We ran r2SCAN with the coupling to phonons on LaBi2 (C2/m) and found that its γ (r2SCAN) is 4.08 mJ/(mol K²). We ran r²SCAN on Au2GaAl6 (No. 71) and found that its mean interband ε″ (800–2500 nm) is 23. We ran r²SCAN on Pd3Ga2Al8 (No. 65) and found that its volume is 16.8 Å³ per atom. We ran r2SCAN+rVV10 on CaGe3Se4 (Pm) and found that its mean atoms-in-molecules (AIM) charge on Ca is 1.48 e, its mean atoms-in-molecules (AIM) charge on Ge is 0.70 e and its mean atoms-in-molecules (AIM) charge on Se is -0.90 e. When a β-AlxIn1−xGaO3 (x = 0.75)/β-(AlxGa1−x)2O3 (x = 0.375) heterostructure grown on β-Al0.75In0.25GaO3(010) is calculated with a dielectric-dependent hybrid + spin-orbit coupling (remark: this method failed a lab check: barrier for holes), the VBM of the first layer relative to the second layer is -0.008 eV. We ran GGA-PBEsol on a freestanding sheet of In4Te3S (remark: doubtful) and found that its CBM depth below vacuum is 4.31 eV. When the (310) facet of Dy2O2(SO4) (No. 15) (top layer O, then 4 O, from the bulk band edges) is calculated with r²SCAN (remark: 4f levels left out), the surface ionization energy is 7.37 eV. We ran r²SCAN on the 151Eu Mössbauer spectrum of Sr2EuPtO6 (P21/c) and found that its δ_IS (Eu, rel. to EuF3) is 3.0 mm/s. We ran r2SCAN+rVV10 shifted to the HSE06 gap on La3NTe3 (C2/m) and found that its n_∞ is 2.81, its electronic part of the relative permittivity (ε_el) is 7.92, its optical constant n at 589 nm is 3.28, its birefringence Δn at long wavelengths is 0.105, its refractive-index anisotropy at 589 nm is 0.131 and its threshold energy for direct absorption of 1 per micrometer is 2.08 eV. When Ba2MnScSe5 (Cmc21) is calculated with r2SCAN+rVV10, the elastic stiffness constant C44 is 11.1 GPa, the elastic stiffness constant C55 is 33.6 GPa and the elastic stiffness constant C66 is 25.3 GPa. When the Nb3WMo6 (010) surface (No. 11) is calculated with r²SCAN, the E_surf is 2.92 J m-2. When SrMgGa2Al2 (No. 164) is calculated with r²SCAN, the Bader volume averaged over Sr sites is 20.4 Å3, the Bader volume averaged over Mg sites is 6.7 Å3, the Bader volume averaged over Ga sites is 32.0 Å3 and the Bader volume averaged over Al sites is 19.2 Å3.